inverse spinel NiFe2O4 (Imma); RPBE; cell volume: 299.6 Å³; number of formula units Z: 4